Simulation summary

Crystal; Space group; Functional; Result
ScInAl2N4; P4/mmm, tetragonal; r2SCAN; "cell volume V 82.98 Å³; number of formula units Z 1"
InGaBi2S2; Cm, monoclinic; LDA; "cell volume V 322.7 Å³; number of formula units Z 2; volume per atom 26.90 Å³"
Bi2ZnF8; C2/m, monoclinic; r2SCAN; cell volume V (Z = 2) 317.7 Å³
SrCaRuO4; I4mm, tetragonal; MACE-MPA-0 (machine-learned potential); "cell volume V (14 atoms) 188.3 Å³; volume per atom 13.45 Å³"
HfNb7C2N6; Pmm2, orthorhombic; revTPSS; "cell volume V 178.3 Å³; number of atoms in the cell 16"
Cd3Ag3In2; Fmmm, orthorhombic; PBEsol; cell volume V (32 atoms) 624.0 Å³
In2ScAsS3; Cm; PBEsol; "cell volume V (Z = 2) 392.0 Å³; volume per atom 28.00 Å³"
wurtzstannite Cu2MnGeSe4; -; HSE06; "cell volume V 365.1 Å³; number of formula units Z 2"
Mg2Zn3Se5; R3m, rhombohedral; PBEsol; cell volume V (hexagonal axes, 30 atoms) 714.2 Å³
Zn2PI; R3m, rhombohedral; PBE+D3(BJ); "cell volume V (hexagonal axes, 12 atoms) 301.6 Å³; volume per atom 25.13 Å³"
BaZnSi2; Pnma; r2SCAN; "cell volume V 721.3 Å³; number of atoms in the cell 32"
AgCuCl2; R-3m, rhombohedral; PET-OMat-S (machine-learned potential); "cell volume V (hexagonal axes) 229.5 Å³; number of atoms in the cell 12"